Calculated properties

We ran r²SCAN+rVV10 on Y8Sn3SbTe4 (R-3m) and found that its V/N is 29.7 Å3/atom.